Computed values

## Na$_3$Li$_{12}$ScV$_{15}$O$_{45}$(BO$_3$) (P1)
GGA-PBEsol results
volume of the conventional unit cell: 959.2 Å³
number of formula units Z: 1
volume per atom: 11.99 Å³

## HfPtSi (F$\bar{4}$3m)
LDA results
cell volume: 215.9 Å³
number of formula units Z: 4

## MgMnNi2 (P4/mmm)
r²SCAN results
volume of the conventional unit cell: 52.20 Å³
number of atoms in the cell: 4

## CaCu$_2$P$_4$ (I4/mmm)
r²SCAN results
unit cell volume (Z = 2): 250.4 Å³
volume per atom: 17.88 Å³

## Co2PdSi6 (P-3m1)
GGA-PBE results
volume of the conventional unit cell: 125.0 Å³
number of formula units Z: 1

## Ba$_5$Sb$_2$OTe (P4/mmm)
HSE results
unit-cell volume (9 atoms): 346.4 Å³

## NaSi (P3m1)
r²SCAN+D3(BJ) results
unit cell volume (Z = 2): 101.5 Å³

## MgYAu2 (P63/mmc)
r²SCAN results
cell volume (8 atoms): 168.4 Å³